| formula | symmetry | case | method | result |
|---|---|---|---|---|
| scandium manganese zirconium oxide Sc2MnZrO6 | R3 | - | r2SCANh | total magnetic moment per atom 0.50 Bohr magnetons per atom |
| ordered PbS0.5Te0.5(11-20) slab | R3m | slab thickness = 12.8 Å | DFT-LDA | VBM depth below vacuum 4.90 eV |